First-principles data

Calculations on Li<sub>6</sub>SbAs [Amm2] with r2SCAN yield a unit cell volume of 860.7 Å³, a number of formula units Z of 6 and a volume per atom of 17.93 Å³.
With r2SCAN, we obtain for terbium palladium germanide (TbPd₂Ge) [Pnma, no. 62] a unit cell volume (Z = 4) of 291.8 Å³.
With PET-MAD-S 1.6 (machine-learned potential), we obtain for Mo<sub>2</sub>W [C2/m] a unit cell volume of 190.5 Å³ and a number of formula units Z of 4.
With r2SCAN+rVV10, we obtain for InBa<sub>3</sub>N [C2/m] a unit cell volume of 704.2 Å³ and a number of formula units Z of 4.
Calculations on Hf6O12(O2) [P-1] with r2SCAN+rVV10 yield a volume of the conventional unit cell of 960.0 Å³ and a number of atoms in the cell of 80.
Calculations on Li11Rh7Pd4Ga22 [C2/m] with r2SCAN yield a unit cell volume of 1214 Å³ and a number of atoms in the cell of 88.
Calculations on GaP [R-3m] with MACE-MPA-0 (machine-learned potential) yield a unit cell volume (hexagonal axes) of 247.8 Å³ and a number of formula units Z of 6.
Calculations on CdInAlTe4 [I-4] with HSE06 yield a cell volume V (14 atoms) of 489.5 Å³ and a volume per atom of 34.96 Å³.
Calculations on SrBaBr<sub>2</sub>I<sub>2</sub> [Imma] with PET-OMat-S (machine-learned potential) yield a unit cell volume of 914.0 Å³, a number of formula units Z of 4 and a volume per atom of 38.08 Å³.
With r2SCAN+U, we obtain for VScLiF<sub>6</sub> [P4<sub>2</sub>nm] a volume of the unit cell of 214.0 Å³, a number of formula units Z of 2 and a volume per atom of 11.89 Å³.
Calculations on CrVMoTaC<sub>2</sub> [P4mm] with PBEsol yield a unit cell volume (6 atoms) of 67.48 Å³ and a volume per atom of 11.25 Å³.
With SevenNet-l3i5 (machine-learned potential), we obtain for TlPt<sub>2</sub>S<sub>3</sub> [P-3m1] a conventional cell volume (12 atoms) of 278.1 Å³ and a volume per atom of 23.17 Å³.
Calculations on CrRuP4 [P2/m] with r2SCAN yield a conventional cell volume (Z = 1) of 88.62 Å³.
With HSE06, we obtain for CuSiB<sub>6</sub> [Cmce] a conventional cell volume of 567.0 Å³ and a number of formula units Z of 8.
Calculations on Co<sub>3</sub>BeO<sub>4</sub> [I-42m] with WC (remark: not the ground state) yield a unit-cell volume (16 atoms) of 155.9 Å³.
Calculations on Hf<sub>2</sub>CSe [R-3m] with r2SCAN yield a unit cell volume (hexagonal axes) of 192.9 Å³ and a number of atoms in the cell of 12.
With PBE, we obtain for Rh<sub>2</sub>Fe<sub>2</sub>La [I4/mmm] a unit-cell volume of 183.5 Å³ and a number of atoms in the cell of 10.
Calculations on Mo<sub>8</sub>Sc<sub>15</sub>BiO<sub>48</sub> [Fmm2] with r2SCANh yield a unit cell volume (288 atoms) of 3387 Å³.
With r2SCAN, we obtain for Ba3Sn2As4 [P2/m] a unit-cell volume of 299.2 Å³, a number of atoms in the cell of 9 and a volume per atom of 33.24 Å³.
Calculations on wurtzite BP [P63mc] with PBEsol yield a unit cell volume of 46.20 Å³, a number of formula units Z of 2 and a volume per atom of 11.55 Å³.
With PBEsol, we obtain for GaCd<sub>2</sub>CuTe<sub>4</sub> [I-42m] a unit cell volume of 485.9 Å³ and a number of atoms in the cell of 16.
Calculations on AgInGeS₄ [I4̄, no. 82] with r2SCAN yield a unit cell volume of 331.7 Å³, a number of formula units Z of 2 and a volume per atom of 23.69 Å³.
Calculations on BaMoSbO6 [P312] with PBEsol yield a unit cell volume of 140.0 Å³ and a number of formula units Z of 1.
Calculations on Sn<sub>3</sub>K<sub>8</sub>SiO<sub>12</sub> [Pm] with LDA yield a unit cell volume of 377.8 Å³, a number of formula units Z of 1 and a volume per atom of 15.74 Å³.